monoclinic AgScSO5 (C2/c); r2SCAN meta-GGA; electron effective mass 0.60 m_e
triclinic C6H10FNO4 (P-1); r²SCAN+rVV10; electron effective mass 6.80 m_e